{"compound": "orthorhombic Co3Pt2Ga8", "space_group": "Cmmm, No. 65", "method": "r2SCAN meta-GGA", "remark": "metallic, and in good metals electrons carry most of the heat", "B/G ratio": 2.58, "longitudinal speed of sound [km s⁻¹]": 4.71, "shear wave velocity [km s⁻¹]": 2.38, "average elastic wave velocity v_m [km s⁻¹]": 2.67, "characteristic Debye temperature Θ [K]": 323, "minimum phonon thermal conductivity [W/(m·K)]": 0.87}